First-principles data

r²SCAN run on ScHfInAl [P4mm] finished: density of electronic states at εF = 0.67 per eV per atom
r²SCAN run on ordered BaMg₁.₅Cd₀.₅ [#194] finished: density of electronic states at εF = 0.80 per eV per atom